Q: What does a thermal average over PBEsol's bands (fitted to HSE06's, with spin-orbit coupling) give for Be$_{2}$SeS [P$\bar{4}$m2]?
A: The m*$_{h}$,cond (HSE06 bands) is 0.620 m0.

Task: estimate the r²SCAN result for YNiGa$_{4}$ [Cmcm].
Answer: σ$_{abs}$/V for a small spherical nanoparticle in water at λ = 400–700 nm 12 μm²/μm³ and σ$_{abs}$/V for a small spherical nanoparticle in water at λ = 700–1350 nm 4.1 μm²/μm³

Task: estimate the r2SCAN+rVV10 result for SrEuBr$_{4}$ [P2/m].
Answer: net spin moment 1.17 μ_B/atom

Task: estimate the r2SCAN+rVV10 result for the Mg(0001)–single-layer GeS interface.
Answer: work of separation without relaxation 0.672 J/m², monolayer–substrate separation 2.637 Å, contact work function 3.856 eV and change in E$_{vac}$ after adding the 2D layer 0.212 eV

Task: estimate the optB88-vdW result for MgHfZrAg [P4mm] (remark: doubtful: it includes the strain energy of another functional's geometry).
Answer: formation enthalpy -0.12 eV/atom

Task: estimate the PET-OMat-S (machine-learned potential) result for Ga substituting for Mo in A15 Mo3Si [Pm-3n] (1 in 24).
Answer: substitutional energy 1.49 eV

Task: estimate the r²SCAN result for Fe$_{4}$NiPt [Pmmm].
Answer: reflectance at a wavelength of 450 nm 57 %, reflectance at a wavelength of 550 nm 58 %, reflectance at a wavelength of 633 nm 58 % and reflectance at a wavelength of 650 nm 58 %

Task: estimate the r2SCAN+rVV10 result for MoSe4Br [P-1].
Answer: calculated smallest valence-to-conduction band separation at the same k-point 1.47 eV

Q: What does r²SCAN give for MgRh$_{3}$Zn$_{4}$ [P4/mmm]?
A: The PDOS(E$_{F}$) of rhodium 4d orbitals per eV per atom of Rh is 0.32 and the PDOS(E$_{F}$) of zinc 3d orbitals per eV per atom of Zn is 0.011.

Q: What does r²SCAN give for YPaN$_{2}$Te [I4mm]?
A: The shortest Pa–N bond length is 2.19 Å, the shortest Y–N bond length is 2.31 Å and the shortest Y–Te bond length is 3.47 Å.

Q: What does r²SCAN give for Mn$_{2}$CoRu [Imm2]?
A: The formation enthalpy is -0.10 eV/atom.

Q: What does r2SCAN and r2SCAN+rVV10 give for Ba4BiSbO [I4mm]?
A: The static dielectric constant κ is 21.6.

Q: What does HSE06 give for AmTi$_{2}$O$_{6}$ [C2/m]?
A: The calculated band gap is 2.68 eV.

Q: What does r2SCAN+rVV10 give for Rb$_{4}$LiI$_{5}$ [R$\bar{3}$m]?
A: The mean net atomic charge of Rb from Bader analysis is 0.82 e, the mean net atomic charge of Li from Bader analysis is 0.93 e and the mean net atomic charge of I from Bader analysis is -0.84 e.

Task: estimate the r2SCAN+rVV10 result for Rb$_{2}$SbBrCl$_{6}$ [P$\bar{1}$].
Answer: effective mass of electrons at an angle of 15° to [1$\bar{1}$$\bar{1}$] 0.31 m0, electron effective mass at 23° from the normal to the bc plane 0.69 m0 and effective mass of electrons at an angle of 6° to [01$\bar{1}$] 2.3 m0

Q: What does r2SCAN+rVV10 give for CsCe2Se6 [Immm]?
A: The plasma frequency ω$_{p}$ is 0.58 eV, the v$_{F}$,rms is 0.83 ×10⁵ m/s, the ρ$_{0}$ × λ is 129 ×10⁻¹⁶ Ω m², the lowest plasma frequency ω$_{p}$ is 0.00 eV, the maximum plasma energy ħω_p is 1.00 eV and the ρ$_{0λ}$ along the best axis is 43.1 ×10⁻¹⁶ Ω m².

Task: estimate the r²SCAN result for NaCoMnSe$_{3}$ [P2$_{1}$/m].
Answer: E_above_hull 55 meV per atom, atomisation energy per atom 3.52 eV/atom and mass per unit volume 4.58 g/cm3

Q: What does r2SCAN+rVV10 give for Rb$_{5}$V$_{2}$S$_{6}$ [C2/c]?
A: The E_above_hull is 0.0 meV per atom, the atomisation energy per atom is 3.86 eV/atom and the mass per unit volume is 2.86 g/cm3.

Q: What does r²SCAN give for LiGeBO$_{4}$ [I$\bar{4}$]?
A: The formation enthalpy is -2.26 eV/atom.

Q: What does r²SCAN give for Cs$_{2}$KNaOAt$_{2}$ [Immm]?
A: The CBM effective mass is 0.31 m0.

Task: estimate the rev-vdW-DF2 result for Pd$_{2}$CuSn [P4/mmm] (at 6 GPa).
Answer: lowest q = 0 optical phonon frequency ν$_{opt}$ (minus sign if imaginary) 105.6 1/cm

Task: estimate the r²SCAN result for NpOF [Pmmn].
Answer: CBM effective mass 4.00 m0

Task: estimate the a dielectric-dependent hybrid + spin-orbit coupling result for the interface of KNbO$_{3}$ with PbTiO$_{3}$, strained to PbTiO$_{3}$ (001) (remark: this method failed a lab check: barrier for electrons).
Answer: ΔE$_{c}$ (PbTiO$_{3}$ relative to KNbO$_{3}$) 0.535 eV

Q: What does r²SCAN give for Sc$_{8}$PtZn$_{2}$ [C2/m]?
A: The mean atomic volume is 21.2 Å3/atom.